Compound & Symmetry & System & Theory & Result \\
\hline
Te2S & C2 & temperature: 600, bands: hse06, carriers: holes, doping: 19 & AMSET without the carriers' screening of phonons (r2SCAN's bands fitted to HSE06's, with spin-orbit coupling) & Fröhlich scattering fraction for holes in the impurity-free crystal at 600 K 46 %; inverse hole lifetime due to polar phonons in the impurity-free crystal at 600 K 73.7 per ps; thermoelectric power from AMSET for 10¹⁹ holes/cm³ at 600 K 404 μV/K \\
ordered Mg0.5Cd0.5SnP2 & I-4 & - & AMSET without the carriers' screening of phonons (r2SCAN's bands fitted to HSE06's, with spin-orbit coupling) & Fröhlich scattering fraction for holes in the impurity-free crystal at 600 K 89 %; AMSET p-type PF_best/PF_worst at 600 K and the optimal doping for the best axis 1.0; maximum p-type power factor along the best axis at 600 K from AMSET 35.2 μW/(cm K²); hole conductivity σ_p from AMSET (10¹⁹ holes/cm³, 600 K) 46 S/cm; μ_p from AMSET at 600 K and 10¹⁹ holes/cm³ 29 cm² V⁻¹ s⁻¹ \\